Calculated properties

Task: estimate the MACE-MPA-0 (machine-learned potential) result for Ti4Pd3Au [Pm].
Answer: lowest optical phonon at the zone centre (negative if imaginary) 64.35 cm⁻¹

Q: What does r2SCAN + spin-orbit coupling give for monoclinic LaCuTeS [P2$_1$/c] (remark: The undoped crystal's own electrons and holes change the coefficient by 10 μV/K or more up to 10¹⁸ per cm³ at 600 K and up to 10¹⁹ at 900 K, and the second set's often at heavier doping and lower temperature too. Those values hang on the gap, and on giving electrons and holes the same relaxation time. r2SCAN usually makes a gap too narrow. HSE06 gives these bands a gap of 0.87 eV)?
A: The undoped Seebeck coefficient with scattering by density of states (300 K) is 214 μV/K, the undoped Seebeck coefficient with scattering by density of states (600 K) is 35 μV/K and the undoped Seebeck coefficient with scattering by density of states (900 K) is -23 μV/K.

Task: estimate the r2SCAN+rVV10 result for tetragonal Cs$_5$AgO$_2$Se [P4/mmm].
Answer: mean electron mass 1.20 m_e

Task: estimate the HSE06 + spin-orbit coupling result for AlAsP (P content 12.5%)/InGaAs (In content 6.25%) on a (001) GaAs substrate.
Answer: electron barrier from the first layer into the second -0.123 eV, hole barrier from the first layer into the second -0.660 eV, theoretical first layer's gap 1.974 eV and theoretical second layer's gap 1.191 eV

Q: What does HSE06 give for rhombohedral Pb$_2$SnGeS$_4$ [R3m]?
A: The theoretical band gap is 0.67 eV.

Q: What does r2SCAN + spin-orbit coupling give for valence-band holes in monoclinic Li$_5$AlS$_4$ [P2$_1$/m]?
A: The Seebeck coefficient at 600 K (doping 1e+18 per cm³) is 654 μV/K, the Seebeck coefficient at 600 K (doping 1e+19 per cm³) is 456 μV/K, the Seebeck coefficient at 600 K (doping 1e+20 per cm³) is 263 μV/K and the Seebeck coefficient at 600 K (doping 1e+21 per cm³) is 116 μV/K.

Task: estimate the r2SCAN-L result for rhombohedral Hf$_2$InN [R3m].
Answer: energy of formation -1.08 eV/atom

Q: What does r2SCAN give for hexagonal samarium orthophosphate (at 600 K)?
A: The lattice thermal conductivity is 2.3 W/(m K), the isotopically pure lattice thermal conductivity is 2.4 W/(m K), the lattice thermal conductivity in 100 nm grains is 2.0 W/(m K), the lattice thermal diffusivity is 0.98 mm²/s, the isochoric heat capacity is 2.40 MJ/(m³ K) and the heat capacity weighted anharmonic linewidth percent of frequency is 3.7.

Q: What does PBEsol+DMFT at 600 K with a fixed double counting give for Fe5Si [P-3m1]?
A: The magnetic ions' share of the states at the poorer edge of the gap by DMFT, taken as 0 if there is no gap or a wide band sets it is 0.00 %.

Q: What does r2SCAN+U give for K2PuCl5 [Pnma]?
A: The energy above hull is 0.0 meV/atom and the density is 3.72 g/cm³.

Q: What does r2SCAN give for tetragonal La$_2$PdCu$_3$P$_4$ [P$\bar{4}$m2]?
A: The elastic constant (C11) is 157 GPa, the elastic constant (C12) is 87.1 GPa, the elastic constant (C13) is 99.6 GPa, the elastic constant (C33) is 168 GPa, the elastic constant (C44) is 61.8 GPa and the elastic constant (C66) is 28.0 GPa.

Q: What does r2SCAN+rVV10 give for triclinic Ti$_2$Se$_9$(10$\bar{1}$) surface [P$\bar{1}$] (outermost layer Se, subsurface Se and Se)?
A: The tensile surface stress averaged over directions is 0.1 N/m.

Q: What does r2SCAN give for triclinic Bi$_3$TaO$_7$ [P$\bar{1}$] (remark: has imaginary modes)?
A: The most imaginary phonon frequency is -10 cm-1 and the highest phonon frequency is 835 cm-1.

Q: What does r2SCAN give for cubic Ti$_3$AuO [Pm$\bar{3}$m]?
A: The net moment is 0.38 μB/atom.

Task: estimate the r2SCAN + spin-orbit coupling result for tetragonal Cd$_5$OS$_4$ [I$\bar{4}$m2] (remark: The undoped crystal's own electrons and holes change the coefficient by 10 μV/K or more up to 10¹⁸ per cm³ at 900 K, and the second set's often at heavier doping and lower temperature too. Those values hang on the gap, and on giving electrons and holes the same relaxation time. r2SCAN usually makes a gap too narrow).
Answer: undoped conductivity over relaxation time (a, 900 K) 0.0076 ×10¹⁸ per Ω m s and undoped conductivity over relaxation time (c, 900 K) 0.0076 ×10¹⁸ per Ω m s

Task: estimate the HSE06 result for the (001) surface of BiAlO3 [Pcca] (14.7 Å film).
Answer: surface electron affinity 3.20 eV